First-principles data

| crystal | space group | method | unscreened free-electron (Drude) plasma energy [eV] | lowest of the three principal unscreened plasma energies [eV] | lowest plasmon energy [eV] | Q_LSP (−ε′/ε″) at 633 nm | total solar absorptance of an opaque surface [%] | visible light transmittance of a 10 nm film [%] |
|---|---|---|---|---|---|---|---|---|
| SrPd6Cu6 | No. 71 | DFT (r2SCAN) | 4.12 | 4.00 | 7.56 | 0.28 | 39 | 29 |